DFT results

We ran r2SCAN+U on Ca4NiCo3Si8O24 (P1) and found that its stiffness coefficient c24 is -13.4 GPa, its stiffness coefficient c25 is -5.0 GPa, its stiffness coefficient c26 is 8.6 GPa, its stiffness coefficient c34 is -15.0 GPa, its stiffness coefficient c35 is -8.3 GPa and its stiffness coefficient c36 is 5.3 GPa.
We ran r2SCAN meta-GGA on Sr2AgWO6 (C2/m) and found that its stiffness coefficient c44 is 51.0 GPa, its stiffness coefficient c55 is 25.2 GPa, its stiffness coefficient c66 is 20.1 GPa, its stiffness coefficient c15 is -14.1 GPa, its stiffness coefficient c25 is -11.0 GPa and its stiffness coefficient c35 is -32.3 GPa.
We ran r2SCAN+rVV10 on Tl2SiSe3 (P-1) and found that its stiffness coefficient c44 is 8.9 GPa, its stiffness coefficient c55 is 11.4 GPa, its stiffness coefficient c66 is 11.5 GPa, its stiffness coefficient c14 is -2.0 GPa, its stiffness coefficient c15 is -7.2 GPa and its stiffness coefficient c16 is 5.5 GPa.
We ran r2SCAN meta-GGA on BaPdMoO6 (P312) and found that its stiffness coefficient c11 is 184 GPa, its stiffness coefficient c12 is 99.5 GPa, its stiffness coefficient c13 is 60.6 GPa, its stiffness coefficient c33 is 103 GPa, its stiffness coefficient c44 is 32.9 GPa and its stiffness coefficient c15 is 14.4 GPa.
When Pd5Cu3 (Cmmm) is calculated with r2SCAN meta-GGA, the stiffness coefficient c44 is 68.0 GPa, the stiffness coefficient c55 is 85.5 GPa and the stiffness coefficient c66 is 82.0 GPa.
We ran r2SCAN meta-GGA on La2Pd4Zn3Al (P-4m2) and found that its stiffness coefficient c11 is 116 GPa, its stiffness coefficient c12 is 81.0 GPa, its stiffness coefficient c13 is 97.3 GPa, its stiffness coefficient c33 is 128 GPa, its stiffness coefficient c44 is 25.7 GPa and its stiffness coefficient c66 is 6.7 GPa.
We ran r2SCAN meta-GGA on Ca3Pd2Au (Cmmm) and found that its stiffness coefficient c44 is 27.4 GPa, its stiffness coefficient c55 is 27.4 GPa and its stiffness coefficient c66 is 25.4 GPa.
We ran r2SCAN+rVV10 on Y5Te5S2 (C2/m) and found that its stiffness coefficient c11 is 99.3 GPa, its stiffness coefficient c12 is 48.9 GPa, its stiffness coefficient c13 is 41.5 GPa, its stiffness coefficient c22 is 106 GPa, its stiffness coefficient c23 is 38.1 GPa and its stiffness coefficient c33 is 109 GPa.
When La2Rh3Ge (R-3m) is calculated with r2SCAN meta-GGA, the stiffness coefficient c11 is 200 GPa, the stiffness coefficient c12 is 67.0 GPa, the stiffness coefficient c13 is 97.0 GPa, the stiffness coefficient c33 is 251 GPa, the stiffness coefficient c44 is 14.2 GPa and the stiffness coefficient c14 is 0.7 GPa.
When Y7Pd2Se2 (Imm2) is calculated with r2SCAN meta-GGA, the stiffness coefficient c11 is 114 GPa, the stiffness coefficient c12 is 50.6 GPa, the stiffness coefficient c13 is 50.3 GPa, the stiffness coefficient c22 is 113 GPa, the stiffness coefficient c23 is 38.4 GPa and the stiffness coefficient c33 is 75.5 GPa.
When Co2MnO6 (P-1) is calculated with r2SCAN+U+rVV10, the stiffness coefficient c45 is 2.9 GPa, the stiffness coefficient c46 is -2.9 GPa and the stiffness coefficient c56 is -53.7 GPa.
When Ti4MoCo5 (P4/mmm) is calculated with r2SCAN meta-GGA, the stiffness coefficient c11 is 275 GPa, the stiffness coefficient c12 is 114 GPa, the stiffness coefficient c13 is 125 GPa, the stiffness coefficient c33 is 276 GPa, the stiffness coefficient c44 is 98.0 GPa and the stiffness coefficient c66 is 99.0 GPa.
We ran r2SCAN meta-GGA on Ca2Rh3Si5 (C2/c) and found that its stiffness coefficient c46 is -12.4 GPa.
When Ca2RhB (R3m) is calculated with r2SCAN+rVV10, the stiffness coefficient c11 is 105 GPa, the stiffness coefficient c12 is 57.1 GPa, the stiffness coefficient c13 is 16.9 GPa, the stiffness coefficient c33 is 85.9 GPa, the stiffness coefficient c44 is 7.0 GPa and the stiffness coefficient c14 is 2.7 GPa.
When Sr2AuIn3 (Cm) is calculated with r2SCAN meta-GGA, the stiffness coefficient c11 is 74.3 GPa, the stiffness coefficient c12 is 31.9 GPa, the stiffness coefficient c13 is 23.9 GPa, the stiffness coefficient c22 is 89.8 GPa, the stiffness coefficient c23 is 37.8 GPa and the stiffness coefficient c33 is 71.1 GPa.
When La2GaSb4 (P-4m2) is calculated with r2SCAN+rVV10, the stiffness coefficient c11 is 99.9 GPa, the stiffness coefficient c12 is 54.1 GPa, the stiffness coefficient c13 is 44.1 GPa, the stiffness coefficient c33 is 65.3 GPa, the stiffness coefficient c44 is 38.9 GPa and the stiffness coefficient c66 is 47.8 GPa.
When La2MoMnSi2C (Cm) is calculated with r2SCAN meta-GGA, the stiffness coefficient c11 is 171 GPa, the stiffness coefficient c12 is 39.8 GPa, the stiffness coefficient c13 is 30.3 GPa, the stiffness coefficient c22 is 136 GPa, the stiffness coefficient c23 is 63.2 GPa and the stiffness coefficient c33 is 135 GPa.
We ran r2SCAN+U on AgNiPd2O6 (C2/m) and found that its stiffness coefficient c11 is 216 GPa, its stiffness coefficient c12 is 67.6 GPa, its stiffness coefficient c13 is 35.5 GPa, its stiffness coefficient c22 is 245 GPa, its stiffness coefficient c23 is 42.5 GPa and its stiffness coefficient c33 is 81.6 GPa.
We ran r2SCAN meta-GGA on NbNiAl (Imma) and found that its stiffness coefficient c44 is 123 GPa, its stiffness coefficient c55 is 98.8 GPa and its stiffness coefficient c66 is 119 GPa.
When Ca3YS4 (Cmmm) is calculated with r2SCAN meta-GGA, the stiffness coefficient c44 is 38.0 GPa, the stiffness coefficient c55 is 71.2 GPa and the stiffness coefficient c66 is 38.3 GPa.
When Ca2AuGa3 (Cm) is calculated with r2SCAN meta-GGA, the stiffness coefficient c44 is 43.4 GPa, the stiffness coefficient c55 is 33.2 GPa, the stiffness coefficient c66 is 45.6 GPa, the stiffness coefficient c15 is 3.0 GPa, the stiffness coefficient c25 is 7.8 GPa and the stiffness coefficient c35 is 4.2 GPa.
When Sr3PtZn (P21/m) is calculated with r2SCAN meta-GGA, the stiffness coefficient c46 is -2.5 GPa.
When NaScF4 (P31) is calculated with r2SCAN meta-GGA, the stiffness coefficient c11 is 114 GPa, the stiffness coefficient c12 is 45.4 GPa, the stiffness coefficient c13 is 41.3 GPa, the stiffness coefficient c33 is 107 GPa, the stiffness coefficient c44 is 34.5 GPa and the stiffness coefficient c14 is 2.0 GPa.
We ran r2SCAN meta-GGA on Ag4InBi (F-43m) and found that its stiffness coefficient c11 is 93.8 GPa, its stiffness coefficient c12 is 68.1 GPa and its stiffness coefficient c44 is 26.4 GPa.
When Nb7Se12 (C2/m) is calculated with r2SCAN+rVV10, the stiffness coefficient c44 is 12.4 GPa, the stiffness coefficient c55 is 12.1 GPa, the stiffness coefficient c66 is 59.2 GPa, the stiffness coefficient c15 is 0.2 GPa, the stiffness coefficient c25 is -0.5 GPa and the stiffness coefficient c35 is 0.6 GPa.
We ran r2SCAN+U on AgMn(PO4)2 (P-1) and found that its stiffness coefficient c44 is 39.0 GPa, its stiffness coefficient c55 is 43.3 GPa, its stiffness coefficient c66 is 62.6 GPa, its stiffness coefficient c14 is 28.1 GPa, its stiffness coefficient c15 is 26.9 GPa and its stiffness coefficient c16 is 14.4 GPa.
We ran r2SCAN meta-GGA on SrCaLaBiO6 (Pc) and found that its stiffness coefficient c44 is 65.0 GPa, its stiffness coefficient c55 is 53.7 GPa, its stiffness coefficient c66 is 58.0 GPa, its stiffness coefficient c15 is 0.2 GPa, its stiffness coefficient c25 is 8.0 GPa and its stiffness coefficient c35 is -10.6 GPa.
When MgNiSi2O6 (C2/c) is calculated with r2SCAN+U, the stiffness coefficient c46 is 14.6 GPa.
When Fe2RhIr6 (P-1) is calculated with r2SCAN meta-GGA, the stiffness coefficient c24 is 8.0 GPa, the stiffness coefficient c25 is -10.0 GPa, the stiffness coefficient c26 is -2.0 GPa, the stiffness coefficient c34 is 8.7 GPa, the stiffness coefficient c35 is -1.9 GPa and the stiffness coefficient c36 is -5.6 GPa.
When C12H13BN8 (P21) is calculated with r2SCAN+rVV10, the stiffness coefficient c44 is 5.9 GPa, the stiffness coefficient c55 is 8.4 GPa, the stiffness coefficient c66 is 9.6 GPa, the stiffness coefficient c15 is 1.6 GPa, the stiffness coefficient c25 is 3.1 GPa and the stiffness coefficient c35 is -7.4 GPa.
We ran r2SCAN meta-GGA on Ca2InAlO5 (Cmc21) and found that its stiffness coefficient c44 is 75.0 GPa, its stiffness coefficient c55 is 57.2 GPa and its stiffness coefficient c66 is 86.1 GPa.
When ScCo5Ga7 (Imm2) is calculated with r2SCAN meta-GGA, the stiffness coefficient c11 is 247 GPa, the stiffness coefficient c12 is 94.7 GPa, the stiffness coefficient c13 is 75.0 GPa, the stiffness coefficient c22 is 228 GPa, the stiffness coefficient c23 is 71.4 GPa and the stiffness coefficient c33 is 259 GPa.